First-principles data

compound & space group & functional & result \\
\hline
ZnIrFe & Imm2 & DFT-r2SCAN & energy above hull 94 meV/atom; cohesive energy 4.57 eV/atom; states at Fermi level 0.61 per eV per atom; unenhanced Sommerfeld coefficient 4.29 mJ/(mol K²); density 12.89 g/cm³; formation energy with spin-orbit coupling -0.138 eV/atom \\
Yb$_2$PI & R$\bar{3}$m & r2SCAN+rVV10 & energy above hull 0.0 meV/atom; cohesive energy 3.99 eV/atom; states at Fermi level 0.68 per eV per atom; unenhanced Sommerfeld coefficient 6.44 mJ/(mol K²); density 7.78 g/cm³; formation energy with spin-orbit coupling -1.596 eV/atom \\
Al$_2$Ag$_6$Mg & P4$_2$/mnm & DFT-r2SCAN & energy above hull 31 meV/atom; cohesive energy 2.98 eV/atom; states at Fermi level 0.25 per eV per atom; unenhanced Sommerfeld coefficient 5.40 mJ/(mol K²); density 7.96 g/cm³ \\
RhNiBa$_2$Si$_2$ & P$\bar{4}$m2 & r2SCAN+rVV10 & energy above hull 39 meV/atom; cohesive energy 4.78 eV/atom; states at Fermi level 0.47 per eV per atom; unenhanced Sommerfeld coefficient 6.66 mJ/(mol K²); density 5.07 g/cm³ \\